Compound & Symmetry & Method & Result \\
\hline
LaCdTl & No. 194 & r2SCAN & density of states at the Fermi level 0.49 per eV per atom \\
BeMoN₂ & No. 186 & r²SCAN shifted to the HSE06 gap & computed E_onset − E_g 0.91 eV; photon energy at which the direct absorption coefficient reaches 10 μm⁻¹ 3.02 eV; absorption coefficient at 589 nm from direct transitions 0.00 per μm; ideal solar conversion efficiency of a 0.5 micron thick PV cell without phonon-assisted absorption 8.0 % \\